Calculated properties

Within PBEsol, MgScPtSi (P63mc) is found to have a unit cell volume (Z = 2) of 138.4 Å³ and a volume per atom of 17.30 Å³.
tetragonal CaTe₂ (I4/mcm, tetragonal) was studied in LDA, where its unit cell volume (12 atoms) equals 346.0 Å³.
CuAl2-type AgIn₂ was studied in MACE-MPA-0 (machine-learned potential), where its unit cell volume equals 279.5 Å³, its number of formula units Z equals 4 and its volume per atom equals 23.29 Å³.
Ruddlesden-Popper Ca₃Ti₂O₇ was studied in r2SCAN, where its unit cell volume (48 atoms) equals 570.7 Å³ and its volume per atom equals 11.89 Å³.